Simulation summary

At the WC level, Al2 N3 Sc1 [I4̄m2] shows a mean electron effective mass of 0.47 electron masses. According to r2SCAN, Ag1 Al8 Y2 [P4/mmm] has an interband ε2 (3 eV) of 21 and an interband ε2 (5 eV) of 7.3. According to PBE0-1/3, Cd1 Cs1 I6 Y1 [P312] has a lowest optical phonon at the zone centre (negative if imaginary) of 25.39 cm⁻¹. At the r2SCAN level, La1 Mg1 Pt1 [Pnma] shows an interband ε2 (3 eV) of 7.8 and an interband ε2 (5 eV) of 6.2. At the r2SCAN level, AmPd2 [Fd-3m] (remark: One compound that might be among its lowest competing phases, Am10Pd21 (structure by analogy, space group C2/m, with 62 atoms in its primitive cell), went uncalculated, so the energy above the hull may be too low) shows an energy above hull of 0.0 meV/atom. According to r2SCAN+rVV10, Cl8 Cs3 K1 Mg2 [P3̄m1] has an electrons per atom (filled shells, Cs 5p) of 6.0, a band centre from the valence band top (filled shells, Cs 5p) of -5.92 eV, an electrons per atom (filled shells, K 3p) of 6.0, a band centre from the valence band top (filled shells, K 3p) of -10.90 eV, an electrons per atom (filled shells, Cl 3p) of 5.8 and a band centre from the valence band top (filled shells, Cl 3p) of -0.82 eV. According to PBEsol, Sr4SeTe3 [Cmmm] (-1.2% uniaxial strain along [100]) has a volume of 34.3 Å³ per atom. At the r2SCAN level, the (102) surface plane of strontium zincate [Pnma] (top layer O, then ZnO, Zn and O) shows a surface energy of 1.20 J/m². According to r2SCAN, K5Bi2Sb2 [C2/m] (wavelength: 633, thickness: 10) has a contrast of the reflectance between polarisations at 633 nm of 31 points. According to HSE06 with spin–orbit coupling, free holes in S2 Sb1 [C2/m] has a highest power factor over relaxation time (with a coefficient of at least 100 microvolt per K, 300 K) of 11 ×10¹⁰ W/(m K² s). According to HSE06, Ni1 O24 P6 Ti3 V2 [R3] has a calculated band gap of 1.74 eV. According to r2SCAN, Ag2 B2 S3 Se1 [C2] has a largest longitudinal e of 0.26 C/m², a largest longitudinal d of 6.6 pC/N, a size of hydrostatic d of 1.6 pC/N, a largest longitudinal g of 69.9 mV m/N, a largest thickness coupling k2 of 0.6 % and a largest clamped film e31f of 0.43 C/m². At the r2SCAN level, Ba2 N3 U1 [Cmme] shows a mean Bader basin volume (Ba) of 26.7 Å³, a mean Bader basin volume (U) of 22.6 Å³ and a mean Bader basin volume (N) of 17.3 Å³. According to r2SCAN+rVV10, SrAu2Bi4 [Cmmm] has a colour CIELAB (L*) of 84, a colour CIELAB (a*) of 0.00, a colour CIELAB (b*) of 10 and a colour CIELAB (C*) of 10. At the r2SCAN+U+rVV10 shifted to the HSE06 gap level, (VO)₂F₄·3H₂O [C2/c] shows an onset of direct absorption at 1 per μm of 4.56 eV, a calculated onset above band gap of 0.01 eV, an onset of direct absorption at 10 per μm of 6.77 eV, a direct absorption at 589 nm of 0.00 per μm and an efficiency of an ideal solar cell 0.5 μm thick by direct absorption of 0.0 %. At the r2SCAN level, BaV6O11 [P63/mmc] shows a calculated band gap of 0.00 eV.